First-principles data

| crystal | space group | method | result |
|---|---|---|---|
| strontium magnesium tin oxide SrMg<sub>2</sub>Sn<sub>2</sub>O<sub>7</sub> | I4/mmm | DFT-r2SCAN | E_above_hull 68 meV/atom; cohesive energy E<sub>c</sub> 5.07 eV per atom; volumetric mass density 5.58 g/cm³; formation energy with SOC -2.426 eV per atom |
| CuNiSbSe<sub>3</sub> | P2<sub>1</sub>2<sub>1</sub>2<sub>1</sub> | DFT-HSE06 | calculated direct band gap 1.16 eV; calculated energy gap including spin-orbit interaction 1.08 eV; calculated minimum vertical band gap in the presence of SOC 1.11 eV |
| hafnium cobalt telluride Hf<sub>3</sub>CoTe | P2<sub>1</sub>/m | DFT-r2SCAN | nearest-neighbour Hf–Co distance 2.44 angstrom; nearest-neighbour Hf–Te distance 2.88 angstrom |
| Hf<sub>2</sub>GeN | P6<sub>3</sub>/mmc | PET-OMat-S (machine-learned potential) | lowest optical phonon frequency at Γ (imaginary shown as negative) 59.36 cm⁻¹ |
| In<sub>2</sub>GaSn<sub>2</sub> intermetallic | C2/m | DFT-r2SCAN | C<sub>abs</sub>/V of a small sphere in water (400–700 nm) 3.5 μm²/μm³; C<sub>abs</sub>/V of a small sphere in water (700–1350 nm) 1.0 μm²/μm³ |
| indium tungsten nitride InWN<sub>3</sub> | R3c | SevenNet-0 (machine-learned potential) | ΔE<sub>f</sub> -0.2 eV per atom |
| lanthanum bismuth telluride La<sub>3</sub>BiTe<sub>2</sub> | Immm | r2SCAN+rVV10 | L* value 58; CIE 1976 a* coordinate 2; color parameter b* -5; chroma in the CIE L*a*b* colour space 5 |
| potassium cadmium arsenide K<sub>4</sub>CdAs<sub>2</sub> | R-3m | HISS | calculated VBM–CBM gap 1.4 eV |